Ga2Mn3Si in Cmmm, No. 65 / HSEsol / DOS within ~0.2 eV of E_F 0.433 states/eV per atom / DOS spin polarization near E_F -33.57 % / largest atomic spin magnetic moment 3.913 μ_B
MoSi3W2Zr3 in Amm2, No. 38 / HSE06 hybrid DFT / DOS within ~0.2 eV of E_F 0.684 states/eV per atom
HfPt2Zr3 in P4mm, No. 99 / DFT (PBEsol) / DOS within ~0.2 eV of E_F 0.509 states/eV per atom / G_VRH 61.67 GPa / E_Hill 163.2 GPa / stiffness matrix element C11 244.2 GPa / stiffness matrix element C12 121.4 GPa / stiffness matrix element C13 123.0 GPa
Hf3Nb2Pt in Cmmm, No. 65 / DFT (PBEsol) / DOS within ~0.2 eV of E_F 1.146 states/eV per atom
β-Si2U in P6/mmm, No. 191, (10-10) biaxial strain, ε = +3% / HSE06 hybrid DFT / DOS within ~0.2 eV of E_F 0.496 states/eV per atom / DOS spin polarization near E_F 22.21 % / largest atomic spin magnetic moment 1.953 μ_B / strain energy -50.63 meV per atom / mean in-plane normal stress in the tension-positive convention 4.518 GPa
Hf2OCl5 in I4/mmm, +2% biaxial strain in the (001) plane / HSE06 hybrid DFT / DOS within ~0.2 eV of E_F 0.269 states/eV per atom
SrCa in R-3m, on the lattice of BaCa / r2SCAN meta-GGA / DOS within ~0.2 eV of E_F 1.280 states/eV per atom / average electron speed at the Fermi level 4.056 10⁵ m/s / Drude plasma energy ħω_p averaged over directions 4.123 eV / Drude ħω_p (ab-plane component) 4.173 eV / c-axis Drude plasma frequency 4.019 eV / product of resistivity and electron mean free path, averaged over directions 14.02 10⁻¹⁶ Ω m²
Zr4CrN5 in R-3m, +2.4% uniaxial strain along [0001] / TASK / DOS within ~0.2 eV of E_F 0.305 states/eV per atom / DOS spin polarization near E_F -3.53 % / largest atomic spin magnetic moment 2.819 μ_B
VNi2Ga in P21/m / BEEF-vdW / DOS within ~0.2 eV of E_F 0.774 states/eV per atom
Sr2N2Cl in C2/c / r2SCAN meta-GGA / DOS within ~0.2 eV of E_F 0.402 states/eV per atom
MoSi2-type PdZr2 / DFT-LDA / DOS within ~0.2 eV of E_F 0.726 states/eV per atom / average electron speed at the Fermi level 4.047 10⁵ m/s
AgAl2Co6 in Fmmm, No. 69 / HSE12s / DOS within ~0.2 eV of E_F 0.195 states/eV per atom / DOS spin polarization near E_F 17.37 % / largest atomic spin magnetic moment 2.264 μ_B
AuIrSr4 in P4/mmm, No. 123, (101) facet, 16.9 Å slab / DFT (PBEsol) / DOS within ~0.2 eV of E_F 0.409 states/eV per atom
Ba2In in P-62m, No. 189 / LDA (VWN) (remark: doubtful) / DOS within ~0.2 eV of E_F 1.283 states/eV per atom
SrAu6Si in R-3m / BEEF-vdW / DOS within ~0.2 eV of E_F 0.335 states/eV per atom
InMn2Rh3 in P4/mmm, No. 123 / DFT (PBEsol) / DOS within ~0.2 eV of E_F 0.619 states/eV per atom / DOS spin polarization near E_F 76.31 % / largest atomic spin magnetic moment 3.421 μ_B / MCA energy (positive for easy-axis anisotropy) 0.086 meV per atom / uniaxial magnetocrystalline anisotropy constant K_u (positive for easy axis) 0.964 MJ/m³ / orbital moment m_orb of the most strongly magnetic element 0.028 μ_B
Cu3Rh in Pmmm, No. 47, in the unit cell of AuCu3 / PBEsol+SOC / DOS within ~0.2 eV of E_F 0.992 states/eV per atom / largest atomic spin magnetic moment 0.044 μ_B
Pd3Au4Cu in C2/m, (010) surface, 10.0 Å film / vdW-DF3-opt1 (remark: doubtful) / DOS within ~0.2 eV of E_F 0.477 states/eV per atom
AlNb6Sb in Pm-3, No. 200, in the unit cell of Nb6WAl / DFT (PBEsol) / DOS within ~0.2 eV of E_F 1.331 states/eV per atom
AlZnZr2 in I4/mmm, No. 139 / DFT (PBEsol) / DOS within ~0.2 eV of E_F 0.740 states/eV per atom / average electron speed at the Fermi level 4.163 10⁵ m/s / G_VRH 44.73 GPa / E_Hill 118.1 GPa / stiffness matrix element C11 160.6 GPa / stiffness matrix element C12 72.00 GPa
Al5CoPt4 in P4/mmm, No. 123, sheared by +4.5% between the [001] and [100] axes / HSE06 hybrid DFT / DOS within ~0.2 eV of E_F 0.255 states/eV per atom / DOS spin polarization near E_F 2.02 % / largest atomic spin magnetic moment 1.449 μ_B
Al2AsSb in P4/mmm, No. 123, uniaxial strain ∥ [110]: +2.4%, transverse dimensions constant / r2SCAN meta-GGA / DOS within ~0.2 eV of E_F 0.496 states/eV per atom / average electron speed at the Fermi level 6.071 10⁵ m/s / stress along the uniaxial loading direction (positive for tension) 2.958 GPa
V6CrRu in Cmmm, at 5 GPa / BEEF-vdW / DOS within ~0.2 eV of E_F 1.068 states/eV per atom
Co2NbPt in Fm-3m, No. 225 / r2SCAN meta-GGA / DOS within ~0.2 eV of E_F 0.862 states/eV per atom / average electron speed at the Fermi level 3.631 10⁵ m/s / DOS spin polarization near E_F -19.45 % / largest atomic spin magnetic moment 1.844 μ_B
Ga5RhSc in P4/mmm, No. 123 / BLYP / DOS within ~0.2 eV of E_F 0.380 states/eV per atom
CsH2Pt in Cmcm, No. 63 / OFR2 (remark: doubtful: the k-mesh, or the interpolation on it, may be too coarse) / DOS within ~0.2 eV of E_F 0.097 states/eV per atom
Ni8W in I4/mmm, No. 139 / DFT (PBEsol) / DOS within ~0.2 eV of E_F 1.216 states/eV per atom / G_VRH 103.4 GPa / E_Hill 272.4 GPa / stiffness matrix element C11 420.2 GPa / stiffness matrix element C12 116.4 GPa / stiffness matrix element C13 208.2 GPa
theta-NTa in P-6m2, No. 187, (10-10) biaxial strain, ε = -3.6% / DFT-LDA / DOS within ~0.2 eV of E_F 0.066 states/eV per atom / strain energy 79.76 meV per atom / mean in-plane normal stress in the tension-positive convention -35.45 GPa
C2CuY in Amm2, No. 38 / DFT (PBEsol) / DOS within ~0.2 eV of E_F 0.217 states/eV per atom / average electron speed at the Fermi level 5.396 10⁵ m/s / Drude plasma energy ħω_p averaged over directions 3.956 eV / product of resistivity and electron mean free path, averaged over directions 19.09 10⁻¹⁶ Ω m²
PdNiAuIn in Pmmm / rev-vdW-DF2 / DOS within ~0.2 eV of E_F 0.266 states/eV per atom
GaAlBi2 in R3m / rSCAN / DOS within ~0.2 eV of E_F 0.025 states/eV per atom
O4Pb2V in I4/mmm, No. 139, in the unit cell of Ba2VO4 / PBEsol+SOC / DOS within ~0.2 eV of E_F 0.445 states/eV per atom / largest atomic spin magnetic moment 0.839 μ_B / maximum magnitude of the site-projected orbital moment 0.005 μ_B